| crystal | space group | method | result |
|---|---|---|---|
| Fe6NiPt12 intermetallic | R-3 | r²SCAN | volume of the unit cell (hexagonal axes) 816.2 Å³; number of atoms in the cell 57 |
| Ca2Mg3In intermetallic | R-3m | r²SCAN | unit cell volume (hexagonal axes) 489.6 Å³; number of atoms in the cell 18 |
| platinum silicide (Pt2Si3) | P-4c2 | PET-OMat-S (machine-learned potential) | volume of the conventional unit cell (Z = 4) 315.2 Å³ |
| 2H-SnS2 | P-3m1 | PBE+D3(BJ) | conventional cell volume 67.50 Å³; number of atoms in the cell 3; volume per atom 22.50 Å³ |
| Ta5VRhNi intermetallic | P1 | r²SCAN | volume of the unit cell (Z = 1) 128.3 Å³ |
| magnesium tin oxide (Mg2SnO4) | Imma | SevenNet-l3i5 (machine-learned potential) | conventional cell volume 664.3 Å³; number of formula units Z 8 |
| Zr5Sn3 intermetallic | P6_3/mcm | r2SCAN0 | unit cell volume 359.8 Å³; number of atoms in the cell 16; volume per atom 22.49 Å³ |
| ordered Si1.5Sn0.5C | P3m1 | r²SCAN | cell volume (6 atoms) 94.74 Å³ |